DFT results

Compound	Space group	Case	Functional	Strain normal to the (001) plane [%]
tetragonal IrCr5	P4/mmm	(001)-plane biaxial strain: -1.5%	PBEsol	1.612
tetragonal Nb5LaK2O15	P4/mbm	(001)-plane biaxial strain: -2.4%	r2SCAN	0.975
monoclinic ZnN6	C2	(001)-plane biaxial strain: -2.4%	r2SCAN	1.700